{"formula": "Cr4Al8Si3", "sg": "P-1", "xc": "r2SCAN meta-GGA", "formation energy [eV per atom]": -0.09}
{"formula": "Tl4YAc3Te8", "sg": "R-3m", "xc": "r2SCAN+rVV10", "E_above_hull [meV/atom]": 30, "cohesive energy [eV per atom]": 4.13, "ρ [g/cm³]": 7.06, "E_form (SOC) [eV per atom]": -1.255}
{"formula": "BaSrPdGa", "sg": "R3m", "xc": "DFT (PBEsol)", "wavenumber of the lowest-lying optical phonon at the Brillouin zone centre (negative if imaginary) [cm-1]": 54.58}
{"formula": "Mo3NiB3", "sg": "Cmcm", "xc": "r2SCAN meta-GGA", "average QTAIM atomic volume of Mo [Å3]": 12.4, "average QTAIM atomic volume of Ni [Å3]": 10.1, "average QTAIM atomic volume of B [Å3]": 8.1}
{"formula": "YAu4Sn", "sg": "P6/mmm", "xc": "r2SCAN meta-GGA", "average QTAIM atomic volume of Y [Å3]": 14.6, "average QTAIM atomic volume of Au [Å3]": 22.1, "average QTAIM atomic volume of Sn [Å3]": 21.2}
{"formula": "TiIrCoPt", "sg": "F-43m", "xc": "optPBE-vdW", "atomic volume [A^3/atom]": 14.6}
{"formula": "Rb4Pm3HoS8", "sg": "R-3m", "xc": "r2SCAN+rVV10", "E_above_hull [meV/atom]": 4, "ρ [g/cm³]": 4.43}
{"formula": "Sr2Bi2Ti2OF2", "sg": "I4/mmm", "case": "neutral missing titanium atom (VTi), Ti-rich", "xc": "r2SCAN meta-GGA", "formation energy of the unrelaxed defect [eV]": 2.64, "change in total magnetic moment [μB]": 1}
{"formula": "Tl2HgPaI6", "sg": "R3", "xc": "r2SCAN+rVV10", "Pa–I nearest-neighbor distance [Å]": 3.02, "Tl–I nearest-neighbor distance [Å]": 3.42, "Tl–Hg nearest-neighbor distance [Å]": 3.46}
{"formula": "CdS", "sg": "P63mc", "case": "phosphorus dopant on a sulfur site (PS), site 2a at 0 0 0.19", "xc": "r2SCAN+rVV10 with HSE06 band edges", "N_unpaired (q = +2)": 1, "N_unpaired (q = +1)": 0.00, "N_unpaired (q = 0)": 1, "N_unpaired (q = -1)": 0.00}
{"formula": "MgZr3", "sg": "Pmm2", "xc": "LDA (VWN)", "mean Fermi speed [10⁵ m/s]": 2.010}
{"formula": "Li8Mn4O11", "sg": "P1", "xc": "r2SCAN+U shifted to the HSE06 gap", "n∞": 2.11, "ε∞": 4.47, "589 nm refractive index": 2.20, "optical birefringence (λ → ∞)": 0.147, "Δn at 589 nm": 0.171, "V-number": 17}
{"formula": "VZn", "sg": "Cmme", "xc": "r2SCAN meta-GGA", "absolute value of the nuclear quadrupole coupling constant of zinc [MHz]": 7.43, "max. NQR freq. (Zn) [MHz]": 2.08}
{"formula": "C8H6Cl4CuN4", "sg": "P21/c", "xc": "r2SCAN+rVV10", "mh* (∥ b) [m_0]": 2.9, "hole effective mass along a [m_0]": 5.3}
{"formula": "Sc4Pd2Zn5", "sg": "P2/m", "xc": "r2SCAN meta-GGA", "density of electronic states at εF [per eV per atom]": 0.58}
{"formula": "GeSi2Te5", "sg": "P21/c", "xc": "r2SCAN+rVV10", "ρ [g/cm³]": 4.83, "formation energy with respect to competing phases [meV/atom]": 19, "cohesive energy [eV per atom]": 3.34}
{"formula": "Ba2Mg3Ga2", "sg": "C2/m", "xc": "r2SCAN meta-GGA", "free-carrier plasma energy without interband screening [eV]": 3.32, "minimum principal-axis bare plasma energy ħω_p,min [eV]": 2.27, "first (lowest) plasmon energy [eV]": 9.85, "solar absorptance αs (opaque) [%]": 45, "visible light transmittance of a 10 nm film [%]": 24, "width of the hyperbolic region [eV]": 0.00}
{"formula": "YPd4CuGa2", "sg": "P4/mmm", "xc": "DFT (PBEsol)", "incompressibility [GPa]": 146}
{"formula": "Cu2SnSe2S", "sg": "Cmc21", "xc": "r2SCAN meta-GGA", "average phonon frequency ⟨ω⟩ [cm-1]": 152, "Debye characteristic temperature from the first moment of the phonon spectrum [K]": 292, "maximum phonon gap [cm-1]": 25, "vibrational zero-point energy [meV/atom]": 28.3, "cv at 298 K [kJ/(kg K)]": 0.325}
{"formula": "C12H10I3N2Sb", "sg": "P-1", "xc": "HSE06 hybrid DFT", "calculated electronic band gap [eV]": 2.29}
{"formula": "monoclinic MoTe2(001)/monoclinic HgCdO2(100) junction", "xc": "r2SCAN+rVV10", "remark": "this method failed a lab check: work of separation", "work of separation per unit area [J m⁻²]": 0.50}
{"formula": "Nb3N2", "sg": "Pbcn", "xc": "r2SCAN+rVV10", "formation energy [eV per atom]": -0.96}
{"formula": "CaBr2", "sg": "R-3m", "case": "on the lattice of SrBr2", "xc": "r2SCAN0", "calculated electronic band gap [eV]": 6.28}
{"formula": "Pb2MoO5", "sg": "C2/m", "xc": "r2SCAN meta-GGA", "Fröhlich coupling constant α for electrons": 4.08, "electron polaron binding energy [meV]": 147, "electron-polaron mass m_pol [m_0]": 3.0, "Fröhlich coupling constant α for holes": 6.37, "mean longitudinal optical phonon energy [meV]": 34}